Simulation summary

Formula; Space group; System; Method; Minimum optical phonon frequency ω_min at the Γ point (imaginary modes negative) [1/cm]
tetragonal Al₄NPAs₂; P-42m; (001) in-plane biaxial strain of -2%; GFN1-xTB (tight binding); 65.92